Calculated properties

| crystal | space group | system | functional | result | experiment |
|---|---|---|---|---|---|
| Pt$_{2}$NbAl | P4/mmm | - | r2SCAN meta-GGA | CIELAB lightness 75; CIELAB a* (+ red, − green) 3; CIELAB b* 4; chroma in the CIE L*a*b* colour space 5 | - |
| CuCN | P6mm | - | r2SCAN meta-GGA | lattice parameter a 3.378 Å; c-axis length 4.783 Å; calculated density 3.146 g/cm3; avg. NN distance r$_{NN}$ 1.378 Å; distance from nitrogen to the closest atom in its first coordination shell 1.163 Å; distance from N to its farthest first-shell neighbor 1.163 Å | CuCN (phase not stated): density 2920 kg/m³, or 2.92 g/cm³ (298 K) |
| CdZnTe2 | P-4m2 | Cd on Zn's site, in the growth that favours it most | r²SCAN+rVV10 with HSE06 band edges | E$_{form}$ (E$_{F}$ at midgap) -0.01 eV | - |
| Sr2Cu2ZrSe5 | C2/m | - | r2SCAN meta-GGA | electron effective mass along the b axis 0.25 m_e; effective mass m$_{n}$* for electrons 15° away from [10−1] 0.47 m_e; effective mass m$_{n}$* for electrons 7° away from [101] 3.4 m_e | - |